Computed values

We ran PET-OMAD-S (machine-learned potential) on BaMgAg2V2O8 (P-3) and found that its shear modulus (Hill average) is 30.93 GPa, its Young's modulus (Hill average) is 83.29 GPa, its elastic constant C11 is 151.1 GPa, its elastic constant C12 is 86.42 GPa, its elastic constant C13 is 59.73 GPa and its elastic constant C33 is 115.9 GPa.

When CB electrons in ordered Ba0.5Sr0.5CrO4 (R-3) is calculated with r²SCAN+SOC (remark: The electrons are so heavy that they may hop rather than move in bands, which the calculation assumes), the Seebeck coefficient at 900 K (doping 1e+18 per cm³) is -899 μV/K, the Seebeck coefficient at 900 K (doping 1e+19 per cm³) is -700 μV/K, the Seebeck coefficient at 900 K (doping 1e+20 per cm³) is -502 μV/K and the Seebeck coefficient at 900 K (doping 1e+21 per cm³) is -303 μV/K.

When ScGeF7 (P21/m) is calculated with r²SCAN shifted to the HSE06 gap, the refractive index at long wavelengths is 1.48, the electronic permittivity is 2.19, the refractive index at 589 nm is 1.49, the birefringence at long wavelengths is 0.024, the birefringence at 589 nm is 0.025 and the Abbe number is 86.

We ran DFT-HSE06 on Sr2CaAl (P4mm) and found that its elastic constant C33 is 27.59 GPa, its elastic constant C44 is 17.05 GPa, its Poisson's ratio (Hill average) is 0.217, its longitudinal speed of sound in a polycrystal is 3.874 km/s, its transverse speed of sound in a polycrystal is 2.330 km/s and its elastic Debye temperature is 224.0 K.

We ran DFT-r2SCAN on CaNi2GeSi (I4mm) and found that its states at the Fermi level is 0.56 per eV per atom.

We ran r²SCAN+rVV10 on C12H16B2CaO6 (P-1) and found that its bulk modulus is 17 GPa.

When wurtzite aluminium nitride is calculated with derived from the RPA on a second structure type (on r²SCAN's orbitals), the absolute RPA energy difference from the rock-salt form is 149 meV per atom.

When a N-site vacancy (VN) in Al3O3N (R-3m) is calculated with DD-RSH-CAM (remark: further charges may be stable), the transition level above valence band (0/-1) is 6.74 eV, the transition level below conduction band (0/-1) is 0.57 eV, the transition level above valence band (-1/-3) is 6.99 eV and the transition level below conduction band (-1/-3) is 0.32 eV.

When Fr2RbCrF6 (Fm-3m) is calculated with r²SCAN+U, the energy above hull is 0.0 meV/atom, the density is 5.83 g/cm³ and the formation energy with spin-orbit coupling is -3.100 eV/atom.

We ran DFT-r2SCAN on Y5IrPd4 (P4/mmm) and found that its mean Bader charge (Y) is 1.66 e, its mean Bader charge (Ir) is -1.93 e and its mean Bader charge (Pd) is -1.59 e.

We ran DFT-r2SCAN on YSc5In4 (P4/mmm) and found that its nearest neighbours (Sc–In) is 3.11 Å and its nearest neighbours (Y–Y) is 3.31 Å.

We ran DFT-r2SCAN on the (101) facet of strontium trisulfide (P-421m) (terminated by S over Sr) and found that its outer atoms move out from slab middle (S) is 0.05 Å.